Simulation summary

Formula & Space group & Theory & Remark & Result \\
\hline
ZnCd$_2$MgTe$_4$ & I$\bar{4}$ & PET-OMat-S (machine-learned potential) & - & volume of the conventional unit cell 545.1 Å³; number of atoms in the cell 16 \\
Zn$_4$CdTe$_5$ & I$\bar{4}$ & r2SCAN+rVV10 & - & volume of the conventional unit cell (20 atoms) 585.8 Å³ \\
Ni$_3$PtSi$_4$ & R3 & DFT (PBEsol) & - & volume of the conventional unit cell (hexagonal axes) 289.9 Å³; number of formula units Z 3 \\
Ru$_4$NbGe$_3$ & Pmmm & PET-MAD-S 1.6 (machine-learned potential) & - & volume of the conventional unit cell 114.1 Å³; number of atoms in the cell 8; volume per atom 14.26 Å³ \\
V$_2$InLuO$_8$ & I$\bar{4}$ & HSE06 hybrid DFT & - & volume of the conventional unit cell 267.5 Å³; number of formula units Z 2 \\
TaV$_2$PN & Cmcm & r2SCAN meta-GGA & - & volume of the conventional unit cell 237.8 Å³; number of atoms in the cell 20; volume per atom 11.89 Å³ \\
Na2Mn2AsSb & P4mm & DFT (PBEsol) & not the ground state & volume of the conventional unit cell (6 atoms) 116.4 Å³; volume per atom 19.41 Å³ \\
potassium metagallate (KGaO$_2$) & Pna2$_1$ & DFT (PBE) & - & volume of the conventional unit cell (16 atoms) 256.0 Å³ \\
NiGa2VO6 & C2/c & r2SCAN+U & - & volume of the conventional unit cell (40 atoms) 427.2 Å³; volume per atom 10.68 Å³ \\
orthorhombic europic fluoride & - & MACE-MPA-0 (a learned potential that was trained on PBE), at its own relaxed structure and not DFT's & - & volume of the conventional unit cell (16 atoms) 211.4 Å³ \\
GaPt$_7$ & Fm$\bar{3}$m & r2SCAN meta-GGA & - & volume of the conventional unit cell 488.3 Å³; number of atoms in the cell 32 \\
SiAsSe$_3$ & R$\bar{3}$ & r2SCAN+rVV10 & - & volume of the conventional unit cell (hexagonal axes, Z = 6) 775.2 Å³; volume per atom 25.84 Å³ \\
Pd$_3$Ca$_2$Ge & R$\bar{3}$m & r2SCAN meta-GGA & - & volume of the conventional unit cell (hexagonal axes, 18 atoms) 336.3 Å³ \\
V$_3$Mn$_2$Pb$_2$NaO$_{12}$ & I$\bar{4}$2d & r2SCAN+U & - & volume of the conventional unit cell (Z = 8) 2118 Å³ \\
HgGd$_2$O$_4$ & C2/m & r2SCAN meta-GGA & - & volume of the conventional unit cell 433.7 Å³; number of formula units Z 4 \\
In$_2$SrP$_2$ & R$\bar{3}$m & r2SCAN meta-GGA & - & volume of the conventional unit cell (hexagonal axes, Z = 3) 396.7 Å³; volume per atom 26.44 Å³ \\
Na$_2$Ca$_2$SeTeF$_2$ & P4mm & SevenNet-0 (machine-learned potential) & - & volume of the conventional unit cell 172.7 Å³; number of formula units Z 1; volume per atom 21.59 Å³ \\
La$_6$Sb$_3$Se$_2$S & C2/m & r2SCAN+rVV10 & - & volume of the conventional unit cell 741.1 Å³; number of atoms in the cell 24 \\
Ba3Al2Sn2 & Immm & PET-MAD-S 1.6 (machine-learned potential) & - & volume of the conventional unit cell (Z = 2) 503.3 Å³ \\
YCeRb$_2$S$_4$ & P2/m & r2SCAN+rVV10 & - & volume of the conventional unit cell (8 atoms) 226.4 Å³ \\
WYMg$_2$O$_6$ & R3 & SevenNet-0 (machine-learned potential) & - & volume of the conventional unit cell (hexagonal axes) 358.5 Å³; number of atoms in the cell 30 \\
Mn$_2$LaGe$_2$N & Cmmm & PET-OMat-S (machine-learned potential) & - & volume of the conventional unit cell (12 atoms) 190.3 Å³ \\
Rb3K3HgF8 & R-3m & r2SCAN meta-GGA & - & volume of the conventional unit cell (hexagonal axes) 959.8 Å³; number of formula units Z 3 \\
Bi$_2$Ca$_2$RbCs & P4mm & HSE06 hybrid DFT & - & volume of the conventional unit cell (6 atoms) 267.6 Å³ \\